{"compound": "WTlOI4", "space_group": "C2/m", "method": "r2SCAN+rVV10", "mean nearest-neighbour distance of I [Å]": 2.730}